First-principles data

Q: What does r²SCAN give for Ba2AuN [Cmcm] (-2% biaxial strain in the (001) plane)?
A: The longest N bond length in the first coordination shell is 2.907 Å and the out-of-plane strain normal to (001) is 1.728 %.